Hg3BeSe4 in I-42m
functional: G0W0 from HSE06 with spin-orbit coupling
signed inversion gap at the G0W0 level (negative when bands are inverted): 1.01 eV
G0W0 class margin: 1.01 eV